Computed values

| Crystal | Space group | System | Theory | Remark | Surface energy [J/m2] |
|---|---|---|---|---|---|
| tetragonal AgAl3As2Te2 | P-4m2, No. 115 | (001)-oriented surface | r2SCAN | may be polar | 0.85 |
| monoclinic CuPd2Te2 | C2, No. 5 | (110)-oriented surface | r2SCAN | - | 0.37 |
| orthorhombic CaPd2Sn | Pmmn, No. 59 | (010)-oriented surface, 10.2 Å thick film | r2SCAN+D3(BJ) | - | 1.39 |
| orthorhombic Er2NiSn6 | Cmmm, No. 65 | (010)-oriented surface, spin-restricted | r2SCAN | - | 0.89 |
| Mg38HgS39 | P4 | (120) surface | r2SCAN | - | 0.47 |
| hexagonal Hf2TaMn3 | P63/mmc, No. 194 | (0001)-oriented surface | r2SCAN | - | 2.34 |
| CuRu3O12 | R3c | (11-23) surface | r2SCAN+U | perhaps lowered by a distortion | 0.10 |
| tetragonal Nb2Fe | I4/mmm, No. 139 | (100)-oriented surface, 7.8 Å thick film | PBEsol | - | 2.74 |